DFT results

We ran r²SCAN+rVV10 on Cu3Sb2 [P-3] and found that its formation energy is 0.10 eV per atom.
When LaRh₂Sn₄ [Pnma, #62] is calculated with r²SCAN, the formation energy is -0.68 eV per atom.
We ran BEEF-vdW on Pt₅Ge [C2/m, #12] (remark: doubtful: it includes the strain energy of another functional's geometry) and found that its formation energy is -0.10 eV per atom.
We ran r²SCAN on Zr₂Pd₂Au [Cmcm, #63] and found that its formation energy is -0.71 eV per atom.
We ran r²SCAN on LaP₆N₁₂H₄ [Aem2, #39] and found that its formation energy is -0.63 eV per atom.
We ran HSEsol on K₂SiO₃ [P2₁/c, #14] and found that its formation energy is -2.46 eV per atom. When K2SiO3 (phase not stated) is measured, the formation enthalpy is -365.9 kcal/mol, or -2.644 eV/atom (298 K).
We ran PBEsol on VMoNi₁₂Ga₂ [I4/mmm, #139] and found that its formation energy is -0.28 eV per atom.
When ordered Mg₀.₇₅Hg₀.₂₅S₀.₂₅Se₀.₇₅ [Pm, #6] is calculated with HSE06, the formation energy is -1.15 eV per atom.